Calculated properties

Formula  Symmetry  System  Functional  Remark  Result
BaMg$_{7}$Zn$_{5}$  Imm2, no. 44  -  DFT (r2SCAN)  -  absorptive part of the interband relative permittivity at 3 eV 7.8; absorptive part of the interband relative permittivity at 5 eV 1.9
Ti$_{2}$Fe$_{12}$P$_{7}$  P$\bar{6}$, no. 174  -  DFT (r2SCAN)  -  average Ti Bader charge 1.54 e; average Fe Bader charge 0.27 e; average P Bader charge -0.90 e
NaKInGaF6  F-43m  +1.5% shear strain between [001] and [110]  hybrid DFT (HSE06)  -  theoretical bandgap 5.1 eV
Eu$_{2}$Re$_{3}$B$_{6}$  C2/c, no. 15  -  PBE+U  -  largest on-site spin moment 6.610 μB
MoRh4Pt4  I4/mmm  -  DFT (r2SCAN)  -  absorptive part of the interband relative permittivity at 3 eV 19; absorptive part of the interband relative permittivity at 5 eV 4.8
Ag4CdGe2S7  Cc  -  DFT (r2SCAN)  -  NLO coefficient d$_{powder}$ 21.9 pm/V; largest nonlinear optical coefficient d with fundamental and second harmonic polarised in the same direction 48.7 pm/V; Miller's delta 0.123 pm/V
MgZnO2  P3m1  1 + 1 superlattice  DFT (PBEsol)  -  mean atomic volume 12 Å³ per atom
Mg$_{4}$TeSe$_{3}$  Pm$\bar{3}$m, no. 221  -  DFT (PBEsol)  -  mean atomic volume 22 Å³ per atom
KCuO  I4/mmm, no. 139  -  r2SCAN + spin-orbit coupling  The undoped crystal's own electrons and holes change the coefficient by 10 μV/K or more up to 10¹⁸ per cm³ at 900 K, and the second set's often at heavier doping and lower temperature too. Those values hang on the gap, and on giving electrons and holes the same relaxation time. r2SCAN usually makes a gap too narrow; The holes are so heavy that they may hop rather than move in bands, which the calculation assumes  Seebeck coefficient along a at zero doping and T = 900 K -963 μV/K; intrinsic S$_{cc}$(900 K) -288 μV/K
MnGa$_{2}$  P4/mmm, no. 123  -  DFT (r2SCAN)  -  largest local spin moment inside an integration sphere 2.53 μB
Hf$_{8}$CN  Fm$\bar{3}$m, no. 225  -  DFT (PBEsol)  -  lowest Γ-point phonon frequency excluding acoustic modes (imaginary reported as negative) 61.59 1/cm
AlSi$_{3}$  I$\bar{4}$2d, no. 122  -  DFT (r2SCAN)  -  mean atomic volume 22 Å³ per atom
TeSeO6  R-3  1 + 1 superlattice  DFT (PBEsol)  -  mean atomic volume 11 Å³ per atom
gold chromium sulfide AuCrS₄  P2/m  -  DFT (r2SCAN)  -  elastic stiffness constant C$_{44}$ 44.2 GPa; elastic stiffness constant C$_{55}$ 30.4 GPa; elastic stiffness constant C$_{66}$ 42.2 GPa; elastic stiffness constant C$_{15}$ 3.8 GPa; elastic stiffness constant C$_{25}$ -20.2 GPa; elastic stiffness constant C$_{35}$ -10.9 GPa
CaIn$_{4}$Sn  Cmcm, no. 63  -  DFT (r2SCAN)  -  closest In–In contact distance 3.01 Å; Ca–Sn nearest-neighbor distance 3.23 Å; In–Sn nearest-neighbor distance 3.23 Å
La2Pt4In3Ge  P-4m2  -  DFT (r2SCAN)  -  ρλ along the worst axis 34.6 ×10⁻¹⁶ Ω m²
Hf$_{3}$Zr$_{9}$O$_{4}$  R32, no. 155  -  DFT (r2SCAN)  -  elastic stiffness constant C$_{11}$ 226 GPa; elastic stiffness constant C$_{12}$ 114 GPa; elastic stiffness constant C$_{13}$ 93.0 GPa; elastic stiffness constant C$_{33}$ 254 GPa; elastic stiffness constant C$_{44}$ 85.8 GPa; elastic stiffness constant C$_{14}$ -11.5 GPa
AgSn  I4/m, no. 87  (110) surface plane, thickness t = 7.5 Å  DFT-LDA  -  electronic density of states near the Fermi level (within about 0.2 eV) 0.414 states/eV per atom
C$_{4}$H$_{10}$Cu$_{2}$I$_{2}$N$_{2}$  C2/c, no. 15  -  hybrid DFT (HSE06)  -  theoretical bandgap 3.8 eV
La$_{4}$Ni$_{3}$C$_{5}$  C2/m, no. 12  -  DFT (r2SCAN)  -  bulk modulus B$_{0}$ 93 GPa
Ir-Bi compound IrBi₂  Pnnm  -  r2SCAN+rVV10  -  iridium 5d occupation number per atom 8.2; DOS-weighted average of E − E$_{F}$ over occupied Ir 5d states -2.48 eV; bismuth 6s occupation number per atom 1.8; DOS-weighted average of E − E$_{F}$ over occupied Bi 6s states -11.01 eV; bismuth 6p occupation number per atom 3.1; DOS-weighted average of E − E$_{F}$ over occupied Bi 6p states -3.05 eV
boron carbide (B$_{13}$C$_{2}$)  -  -  DFT (r2SCAN)  -  volume-normalized absorption cross section of a small nanosphere in water (400–700 nm) 6.3 μm²/μm³; volume-normalized absorption cross section of a small nanosphere in water (700–1350 nm) 22 μm²/μm³
KTiCl$_{3}$  P6$_{3}$/mmc, no. 194  -  AM05  -  electronic density of states near the Fermi level (within about 0.2 eV) 0.418 states/eV per atom; spin polarization near the Fermi level 81.87 %; largest on-site spin moment 0.815 μB
berthierite (FeSb$_{2}$S$_{4}$)  -  (103) surface plane, terminated by S over Fe$_{2}$SbS  DFT (r2SCAN)  -  theoretical E$_{g}$,surf 0.16 eV
La$_{6}$SnTe$_{5}$  C2/m, no. 12  -  r2SCAN+rVV10  -  ρλ along the worst axis 21.8 ×10⁻¹⁶ Ω m²
NbPd$_{2}$Zn$_{3}$  P4/mmm, no. 123  -  DFT (r2SCAN)  -  enthalpy of formation -0.4 eV atom⁻¹
WPd$_{2}$  Immm, no. 71  (001)-plane biaxial strain: +1%  EAM (force field)  -  lowest Γ-point phonon frequency excluding acoustic modes (imaginary reported as negative) 78.59 1/cm
CaAs$_{2}$Se$_{4}$  Pc, no. 7  -  DFT (r2SCAN)  -  mean atomic volume 27 Å³ per atom
chalcopyrite MgSiP$_{2}$  I$\bar{4}$2d, no. 122  -  DFT (r2SCAN)  -  mean linear CTE at 300 K 3.8 ppm/°C; mean coefficient of linear thermal expansion from 300 to 1000 K 4.9 ppm/°C; α$_{L}$ (full QHA, 300 K) 3.8 ppm/°C; thermodynamic Gruneisen parameter (300 K) 0.53; thermal pressure coefficient at 300 K 0.87 MPa/K; ΔV$_{ZP}$/V$_{static}$ 0.53 % of volume
Ge(TeO$_{3}$)$_{2}$  P2$_{1}$/c, no. 14  N-on-O substitution, 4e site (0.29, 0.15, 0.99)  r2SCAN with HSE06 band edges  -  unpaired electron count at charge +3 0.00; unpaired electron count at charge +1 0.00; unpaired electron count at charge 0 1; unpaired electron count at charge -1 0.00
IrFe8  I4/mmm  -  DFT (PBEsol)  doubtful  theoretical bandgap 0.0 eV
C10H13N3O3  P21  -  r2SCAN+rVV10 shifted to the HSE06 gap  -  long-wavelength refractive index 1.93; high-frequency relative permittivity 3.71; real part of the complex refractive index at 589 nm 2.25; birefringence Δn at long wavelengths 0.553; Δn at 589 nm 1.128; direct absorption onset at α = 1 μm⁻¹ 2.52 eV